First-principles data

Formula, Symmetry, Case, Functional, Result
monoclinic Ag4Zn5Ga2, "P2/m, #10", -, r²SCAN, width of hyperbolic range 0.00 eV; mean interband ε2 from 800 to 2500 nm 64
P212121 As2O5(100) on F-43m ZnS(100), -, -, r²SCAN+rVV10 with HSE06 band edges, valence offset (film less substrate) -2.10 eV; conduction offset (film less substrate) -1.71 eV
hexagonal TaMnGe, "P-62m, #189", -, r²SCAN, states at the Fermi level 0.40 per eV per atom
Co3Ni4, Cmcm, -, r²SCAN, shear modulus 97 GPa; Young's modulus 255 GPa
Ca4Ta2O9, P-3c1, interstitial Na, "the study of a defect (r²SCAN, against HSE06's band edges, with one trapped carrier's self-interaction removed)", "defect's formation energy in mid-gap, under the growth that favours it 0.55 eV; mid-gap cost of interstitial Na from its element 0.20 eV"
YPd2Ga, R-3m, -, r²SCAN, plasma frequency 6.29 eV; rms Fermi velocity 7.64 ×10⁵ m/s; resistivity times mean free path 10.0 ×10⁻¹⁶ Ω m²; lowest plasma frequency 4.54 eV; highest plasma frequency 7.01 eV; resistivity times mean free path along best axis 8.32 ×10⁻¹⁶ Ω m²
monoclinic CoAu2F8, "P21/c, #14", -, r²SCAN+U, energy above hull 0.0 meV/atom; density 6.52 g/cm³; formation energy with spin-orbit coupling -1.556 eV/atom
triclinic Ag3Cu3P2S8, "P1, #1", electrons in the conduction band, HSE06+SOC, Seebeck coefficient at 300 K (doping 1e+18 per cm³) -320 μV/K; Seebeck coefficient at 300 K (doping 1e+19 per cm³) -142 μV/K; Seebeck coefficient at 300 K (doping 1e+20 per cm³) -44 μV/K; Seebeck coefficient at 300 K (doping 1e+21 per cm³) -45 μV/K
perovskite-type SmRh3B, -, -, WC, net magnetic moment 1.0 μB/atom
monoclinic Bi6HfO8(PO4)2, "C2, #5", "tin atom occupying a bismuth lattice site (Sn_Bi), growth environment most conducive to this defect, lattice site 4c (0.01, 0, 0.35)", r²SCAN with HSE06 band edges, formation energy with Fermi level in mid gap 1.87 eV
hexagonal Sc3Zr2Bi3, "P63/mcm, #193", -, r²SCAN, shear modulus 39.2 GPa; Young's modulus 102 GPa; Poisson ratio 0.30; density 8.08 g/cm³; hydrostatic bulk modulus 83.2 GPa; universal anisotropy index 0.34
monoclinic La3Au3In8, "C2/m, #12", -, r²SCAN, states at the Fermi level 0.40 per eV per atom
tetragonal YCo2Ge2, "P4/nmm, #129", -, r²SCAN, states at the Fermi level 0.60 per eV per atom
tetragonal HfIr2NiGe2, "P-4m2, #115", -, MS1, density of states within about 0.2 eV of the Fermi level 0.697 states/eV per atom
"tetragonal ThOS (001) on top of cubic Si (110), coincidence cell 4", -, -, r²SCAN+rVV10, work of separation 1.03 J/m²; shortest distance across 2.26 Å
monoclinic Rb2KTlCl4, "P2/m, #10", -, r²SCAN+rVV10, hole mass (along c) 2.9 m_e; hole mass (along b) 4.3 m_e; hole mass (normal to the bc plane) 5.2 m_e